| formula | space group | functional | result |
|---|---|---|---|
| Ni₃Pt₂Co₃ | P4mm, tetragonal | EAM (force field) | unit cell volume 93.19 Å³; number of formula units Z 1; volume per atom 11.65 Å³ |
| CuPt₅ | P6̄m2, hexagonal | DFT-HSE06 | unit cell volume 88.61 Å³; number of atoms in the cell 6 |
| Pb4SeTe3 | Cmmm | SevenNet-0 (machine-learned potential) | unit cell volume 545.6 Å³; number of formula units Z 2 |
| Sr₂CO₆S | Pm, monoclinic | DFT-r2SCAN | volume of the conventional unit cell (10 atoms) 136.8 Å³ |
| NaCl-type hafnium carbide | - | PET-MAD (a learned potential that was trained on r2SCAN), at its own relaxed structure and not DFT's | cell volume V 99.92 Å³; number of atoms in the cell 8; volume per atom 12.49 Å³ |
| Bi₄Pt₄GdLa₃ | P4̄3m, cubic | DFT-PBE | unit cell volume (Z = 1) 332.7 Å³; volume per atom 27.72 Å³ |
| TiRh3 | Pm-3m | DFT (LDA) | unit-cell volume (Z = 1) 53.86 Å³; volume per atom 13.46 Å³ |
| Li2MgCdAs2 | P-4m2 | DFT (LDA) | volume of the conventional unit cell (6 atoms) 115.0 Å³ |
| Rb2KScF6 | I4/m | DFT-r2SCAN | unit cell volume 363.0 Å³; number of formula units Z 2 |
| Zn₄CdTe₅ | I4̄, tetragonal | DFT-r2SCAN | cell volume V 595.6 Å³; number of atoms in the cell 20 |
| Pb₃Cl₂F₄ | I4/mmm, tetragonal | DFT (LDA) | unit-cell volume (18 atoms) 326.0 Å³; volume per atom 18.11 Å³ |
| RhCuCsBr₆ | C2, monoclinic | r2SCAN+rVV10 | unit cell volume 598.5 Å³; number of atoms in the cell 18; volume per atom 33.25 Å³ |
| VNaSi₂O₆ pyroxene | - | r2SCAN+rVV10 | cell volume V 422.0 Å³; number of formula units Z 4 |
| AlGa₂N₃ | P3m1, trigonal | DFT (LDA) | conventional cell volume 65.07 Å³; number of formula units Z 1 |
| Cs2H2S | C2/c | DFT-PBEsol | volume of the conventional unit cell 514.1 Å³; number of atoms in the cell 20 |
| Cu₂ThP₂ | P3̄m1, trigonal | SevenNet-l3i5 (machine-learned potential) | unit cell volume 90.71 Å³; number of formula units Z 1 |
| Cu₂KF₅ | Imma, orthorhombic | r2SCAN+U | cell volume V 452.5 Å³; number of atoms in the cell 32 |
| gallium oxide (Ga₂O₃) | P6₃/mmc, hexagonal | r2SCAN+D3(BJ)-ATM | unit cell volume 101.4 Å³; number of atoms in the cell 10 |
| W₅Nb₃Ta | Imm2, orthorhombic | DFT-r2SCAN | unit-cell volume 300.4 Å³; number of atoms in the cell 18 |
| cubic perovskite cesium lead bromide | - | AM05 | cell volume V (5 atoms) 210.0 Å³ |
| C₄H₆O₂S₄ | P1̄, triclinic | r2SCAN+rVV10 | cell volume V 402.9 Å³; number of formula units Z 2 |
| SrClI | P3m1, trigonal | DFT (LDA) | unit cell volume (Z = 1) 99.71 Å³ |
| Cd₅SSe₄ | I4̄, tetragonal | DFT-HSE06 | unit-cell volume 565.0 Å³; number of atoms in the cell 20 |
| Hf₂GaZn₂N₅ | R3m, rhombohedral | DFT-r2SCAN | unit cell volume (hexagonal axes) 357.9 Å³; number of atoms in the cell 30 |
| Ir₃Ru | I4/mmm, tetragonal | DFT-r2SCAN | volume of the unit cell 112.1 Å³; number of atoms in the cell 8; volume per atom 14.02 Å³ |
| V₂HfMgO₆ | P1, triclinic | r2SCAN+U | unit-cell volume 107.6 Å³; number of atoms in the cell 10 |
| NiAg8In5 | Amm2 | PET-OMAD-S (machine-learned potential) | conventional cell volume (Z = 2) 502.4 Å³; volume per atom 17.94 Å³ |
| AuBO2 | C2/c | rev-vdW-DF2 | unit cell volume (Z = 4) 212.9 Å³ |
| lithium magnesium borate (LiMgBO₃) | P1̄, triclinic | DFT-HSE06 | volume of the conventional unit cell 114.4 Å³; number of formula units Z 2; volume per atom 9.530 Å³ |
| lutetium tantalate (LuTaO₄) | I4₁/a, tetragonal | SevenNet-0+D3(BJ) (machine-learned potential) | cell volume (24 atoms) 282.8 Å³; volume per atom 11.78 Å³ |
| PdMoNb₆ | Cmmm, orthorhombic | DFT-PBEsol | unit-cell volume (16 atoms) 269.1 Å³; volume per atom 16.82 Å³ |
| Li2SrEuF6 | Fm-3m | DFT-r2SCAN | cell volume 445.2 Å³; number of atoms in the cell 40 |